Calculated properties

compound; symmetry; system; functional; remark; result
Ti₆SiN₄; Cmcm; -; r²SCAN; -; "relative width of the superconducting gap distribution on the Fermi surface (r2SCAN functional) 65 %; intrinsic coherence length ξ0 66 nm; clean-limit London penetration depth (r2SCAN) 78 nm; λep⟨(ħω)²⟩ with the r²SCAN functional 854 meV²; ω_log (r2SCAN) 31.4 meV"
Pt3AuBe2; P4/mmm; -; r²SCAN; -; "imaginary part of the interband dielectric function at 3 eV 11; imaginary part of the interband dielectric function at 5 eV 5.8"
Rb₂Bi₂(SeO₃)₃F₂; Cm; N atom occupying an O lattice site (N_O), site 2a at 0.94 0 0.42; r2SCAN with HSE06 band edges; -; "number of unpaired electrons (q = 0) 1; number of unpaired electrons (q = -1) 0.00"
film of GaP(110) on AlGaAs₂(112) [zincblende (110)], coincidence cell 2; -; -; r2SCAN+rVV10 with HSE06 band edges; not checked against measurements; "VBM of GaP relative to AlGaAs₂ -0.30 eV; CBM of GaP relative to AlGaAs₂ 0.17 eV"
Tl2Sn2S3; C2/c; (20-1) surface; the study of adsorption in HSE06+D4 (starting from r2SCAN+rVV10's structures); at this coverage; ΔE_H* (HSE06+D4) 1.02 eV
In in place of Si at the interface of C54-TiSi2(311) on Si(111); -; 1.3×10¹⁴ per cm²; r²SCAN; "the contact is strongly strained; an idealized interface; this method failed its lab check"; "site energy w.r.t. the main interface site (substitutional, bulk-like Si) 1.37 eV; substitutional dopant energy in the sixth silicon atomic layer from the interface, referenced to the primary interface site 1.25 eV; E_rel (substitutional, Si atomic layer 3, main interface site = 0) 0.76 eV; energy difference ΔE (substitutional site in the 2nd Si atomic plane minus main interfacial site) 0.00 eV; substitutional impurity energy in the first atomic plane of silicon, referenced to the principal interfacial site 0.00 eV; E_bulk − E_interface for a substitutional dopant on the Si site of C54-TiSi₂, with E_interface taken at the main interface site 1.18 eV"
ErScNi; Pm; (100) surface, no spin; r²SCAN; -; E_surf 1.35 J m⁻²
CuMg(SeO₄)₂; P2₁/c; -; HSE; -; "optical permittivity ε_opt 2.97; index of refraction 1.72; birefringence 0.069; normal-incidence reflectivity from ε∞ 0.071; electronic contribution to the polarizability 14.3 Å³ per formula unit"